Simulation summary

Compound	Space group	Functional	Remark	Result
Pd7Pb	Fm-3m	GFN1-xTB (tight binding)	-	cell volume V (Z = 4) 524.4 Å³; volume per atom 16.39 Å³
CsCrI₃	Pbcn	r²SCAN+U+rVV10	-	cell volume V (Z = 4) 782.8 Å³
NaGaH₄	F4̄3m	HISS	-	cell volume V (Z = 4) 327.4 Å³; volume per atom 13.64 Å³
Ba₃MgSe₂S₃	P6₃/mcm	r²SCAN+rVV10	-	cell volume V 474.1 Å³; number of formula units Z 2
MnVO₂S₂	Pm	GGA-PBEsol	-	cell volume V (6 atoms) 76.85 Å³
Pt₄Sn	I4/m	r²SCAN	-	cell volume V 161.7 Å³; number of atoms in the cell 10
cubic SnTe	-	LDA	-	cell volume V (Z = 4) 244.2 Å³; volume per atom 30.53 Å³
LiHg₂GaSe₄	I4̄	WC	-	cell volume V 416.6 Å³; number of atoms in the cell 16
zinc-blende SnC	F-43m	GGA-PBEsol	-	cell volume V (8 atoms) 127.6 Å³
calcium titanate-type MgAl₂O₄	-	r²SCAN	-	cell volume V (Z = 4) 237.6 Å³
GeSiO4	C2	GGA-PBEsol	-	cell volume V 399.4 Å³; number of formula units Z 4
NaInAl2S4	P4/mcc	r²SCAN	-	cell volume V (Z = 2) 343.0 Å³
Au5Pb	R32	EAM (force field)	-	cell volume V (hexagonal axes) 343.4 Å³; number of atoms in the cell 18
GeSiO₃	Pm3̄m	revPBE	-	cell volume V 47.99 Å³; number of formula units Z 1
U₃Fe₄Ge₄	Immm	GGA-PBE	-	cell volume V 365.4 Å³; number of atoms in the cell 22
Sr₂HfRuO₆	P4/mmm	GGA-PBEsol	doubtful	cell volume V 128.6 Å³; number of formula units Z 1
MgNiFe4O8	R3m	PET-OMat-S (machine-learned potential)	-	cell volume V (hexagonal axes) 463.9 Å³; number of atoms in the cell 42; volume per atom 11.04 Å³
RuAs₄	C2/m	r²SCAN+rVV10	-	cell volume V (10 atoms) 193.5 Å³; volume per atom 19.35 Å³
YPd5Sn	P4/mmm	r²SCAN	-	cell volume V (7 atoms) 125.9 Å³; volume per atom 17.98 Å³
CeSF	P4/nmm	vdW-DF2	-	cell volume V 118.7 Å³; number of atoms in the cell 6
Nb₂CoSb	P2₁/m	HSE	doubtful	cell volume V 141.3 Å³; number of formula units Z 2
NbNiCu₂	Pmmn	GGA-PBEsol	-	cell volume V (8 atoms) 100.9 Å³
Cr3Si-type Ti₃Pt	-	GGA-PBEsol	-	cell volume V (8 atoms) 123.7 Å³
HfP2	P6/mmm	rMS-RPBEl	-	cell volume V (3 atoms) 47.91 Å³; volume per atom 15.97 Å³
HfAg	P4/nmm	r²SCAN+SOC	-	cell volume V (4 atoms) 77.09 Å³
TaP	I4₁md	MACE-MPA-0 (machine-learned potential)	-	cell volume V (8 atoms) 124.0 Å³; volume per atom 15.50 Å³
SnSi5C2Ge4	Cm	GGA-PBE	-	cell volume V 448.8 Å³; number of formula units Z 2
InSbTe₂	R3m	r²SCAN	-	cell volume V (hexagonal axes, Z = 3) 409.9 Å³; volume per atom 34.16 Å³
CaI2	Pnma	HSE	-	cell volume V 520.3 Å³; number of formula units Z 4
AuCu₂In	F4̄3m	GGA-PBE	-	cell volume V 257.0 Å³; number of formula units Z 4
PtS₂	P3̄m1	vdW-DF-cx	-	cell volume V 52.03 Å³; number of atoms in the cell 3
Cu₂CdSnTe₃S	Cm	r²SCAN+rVV10	-	cell volume V (Z = 2) 437.4 Å³